DFT results

Task: estimate the r2SCAN+U result for Mn3AsO8H4 (No. 62).
Answer: E_hull 0.0 meV per atom and D_calc 3.69 g/cm³
As measured, it has a density of 3.87 g/cm³ (flinkite, single crystal, measured specific gravity).

Q: What does r2SCAN+rVV10 give for C13H12F3NO2 (P21)?
A: The E_hull is 261 meV per atom, the cohesive energy of the solid is 4.95 eV atom⁻¹ and the D_calc is 1.56 g/cm³.

Task: estimate the r²SCAN result for IrMgSr2O6 (No. 87).
Answer: E_hull 0.0 meV per atom, cohesive energy of the solid 5.27 eV atom⁻¹, D_calc 6.62 g/cm³ and ΔH_f (incl. SOC) -2.330 eV atom⁻¹

Q: What does r2SCAN+rVV10 give for BiAg2CsS3 (No. 14)?
A: The E_hull is 0.0 meV per atom, the cohesive energy of the solid is 3.29 eV atom⁻¹, the D_calc is 5.92 g/cm³ and the ΔH_f (incl. SOC) is -0.545 eV atom⁻¹.

Task: estimate the r²SCAN result for TiP4O12 (C2/c).
Answer: E_hull 39 meV per atom, cohesive energy of the solid 5.49 eV atom⁻¹ and D_calc 2.82 g/cm³

Q: What does r²SCAN give for Np2NaF9 (No. 62)?
A: The E_hull is 0.0 meV per atom, the cohesive energy of the solid is 5.34 eV atom⁻¹, the D_calc is 6.67 g/cm³ and the ΔH_f (incl. SOC) is -3.867 eV atom⁻¹.

Q: What does r²SCAN give for Cm3SiS6Cl (No. 4)?
A: The E_hull is 19 meV per atom, the cohesive energy of the solid is 5.08 eV atom⁻¹, the D_calc is 6.67 g/cm³, the total moment μ_tot is 0.00 μB per formula unit and the ΔH_f (incl. SOC) is -1.878 eV atom⁻¹.

Task: estimate the r²SCAN result for HfAgRbF6 (No. 163).
Answer: E_hull 46 meV per atom, cohesive energy of the solid 4.91 eV atom⁻¹, D_calc 4.49 g/cm³ and ΔH_f (incl. SOC) -3.210 eV atom⁻¹

Task: estimate the r²SCAN result for CuYCaSe3 (No. 63).
Answer: E_hull 0.0 meV per atom, cohesive energy of the solid 4.68 eV atom⁻¹ and D_calc 5.10 g/cm³

Q: What does r²SCAN give for dysprosium oxysulfate (No. 15) (remark: 4f levels left out)?
A: The E_hull is 0.0 meV per atom and the D_calc is 7.16 g/cm³.

Q: What does r²SCAN give for TiAl2CaO6 (No. 15)?
A: The E_hull is 93 meV per atom, the cohesive energy of the solid is 6.38 eV atom⁻¹ and the D_calc is 3.17 g/cm³.

Task: estimate the r2SCAN+rVV10 result for C16H14CoN8 (No. 14).
Answer: E_hull 227 meV per atom, cohesive energy of the solid 5.07 eV atom⁻¹ and D_calc 1.53 g/cm³